Simulation summary

formula, space group, system, theory, remark, top optical phonon [cm⁻¹]
Pt2CuAl6, I4/mmm, -, r2SCAN meta-GGA, without LO-TO splitting, 315
rock-salt HfC, -, 16 GPa, PET-MAD-S 1.6 (machine-learned potential), without LO-TO splitting, 472
tetragonal Zr2NbCN2, I4mm, -, SevenNet-l3i5 (machine-learned potential), without LO-TO splitting, 567
antifluorite Na2S, Fm-3m, -, DFT (PBEsol), without LO-TO splitting, 207
HfTi2N3, P-3m1, -, SevenNet-0 (machine-learned potential), without LO-TO splitting, 545
KCdBi, P4/nmm, -, PET-OMAD-S (machine-learned potential), without LO-TO splitting, 127
hexagonal BaSmO(BO3), P-6m2, -, r2SCAN meta-GGA, without LO-TO splitting, 1317
tetragonal ThNCl, P4/nmm, -, r2SCAN+D4, without LO-TO splitting, 574